First-principles data

cubic Laves phase CaPd2 | r²SCAN | V/N 19 Å^3/atom
V3In intermetallic (Pm-3n, #223) | LDA (remark: doubtful) | V/N 14 Å^3/atom
La2PtGa (P4/mmm) | PBEsol | V/N 25 Å^3/atom
Nb2Co5NiAl4 intermetallic (I4/mmm, #139) | HSE12s | V/N 12 Å^3/atom
As1 Ge2 P3 Zn2 (C2, #5) | r²SCAN | V/N 21 Å^3/atom
Ta2BC (Cmcm) | PBEsol | V/N 11 Å^3/atom
CsBaUSe4 (cesium barium uranium selenide) (Cmcm, #63) | r²SCAN+rVV10 | V/N 35 Å^3/atom
Ag1 As1 O6 Pt1 (P-31c, #163) | r²SCAN | V/N 11 Å^3/atom
C7H13BCl3NTi (P21, #4) | r²SCAN+rVV10 | V/N 11 Å^3/atom
SnTi2S6 (tin titanium sulfide) (C2/m, #12) | r²SCAN+rVV10 | V/N 21 Å^3/atom
At2 H4 Li5 Na1 (C222, #21) | optB88-vdW | V/N 16 Å^3/atom
BaZnIn2Ge (Imm2) | r²SCAN | V/N 26 Å^3/atom
Mg1 S1 Se1 Zn1 (P63mc, #186), at 1 gigapascals | LDA | V/N 21 Å^3/atom
Ag6Ga2Sn (C2/c) | r²SCAN | V/N 18 Å^3/atom
VCrPd14 intermetallic (P4/mmm, #123) | r²SCAN | V/N 15 Å^3/atom
PdCu7 (Fm-3m) | r²SCAN | V/N 12 Å^3/atom
Co3 Ge1 Pd1 Si3 (R3, #146), at 20 gigapascals | MS-B86bl | V/N 11 Å^3/atom
Tl2Cu2SnBr6 (thallium copper tin bromide) (C2/m, #12) | r²SCAN+rVV10 | V/N 31 Å^3/atom
As3 Fe4 O21 (Cmm2, #35) | r²SCAN+U | V/N 19 Å^3/atom
NiRhCuIn intermetallic (F-43m, #216) | r²SCAN | V/N 14 Å^3/atom
NaCd2InBr6 (sodium cadmium indium bromide) (R3, #146) | MACE-MPA-0 (machine-learned potential) | V/N 32 Å^3/atom
Hf0.125Zr0.875SiO4 (I41/amd, #141), random-alloy phase | r²SCAN | V/N 11 Å^3/atom
Hg2 Se1 Te3 Zn2 (P3m1, #156) | MACE-MPA-0 (machine-learned potential) | V/N 32 Å^3/atom
Zr6FeBi2 intermetallic (P-62m, #189) | r²SCAN | V/N 22 Å^3/atom
barium manganese arsenide (BaMn2As2) (I4/mmm, #139) | r²SCAN | V/N 23 Å^3/atom
Bi2Mg2Te5 (bismuth magnesium telluride) (P-3m1, #164) | vdW-DF-cx | V/N 31 Å^3/atom
As3 S1 Sc4 (Cmmm, #65), ε_biax = -2% in the (001) plane | r²SCAN+SOC | V/N 19 Å^3/atom
At1 Fr3 O6 Rb2 (C2/m, #12) | r²SCAN | V/N 23 Å^3/atom
Ba2In4Ga3Al intermetallic (P-4m2, #115) | r²SCAN | V/N 26 Å^3/atom
Y2Ag3Si (yttrium silver silicide) (Fmmm, #69) | r²SCAN | V/N 21 Å^3/atom
YMg2Bi2 intermetallic (P-3m1, #164) | r²SCAN+rVV10 | V/N 29 Å^3/atom
ordered TaAs0.5P0.5 (Imm2, #44), 3/3 superlattice | PBEsol | V/N 16 Å^3/atom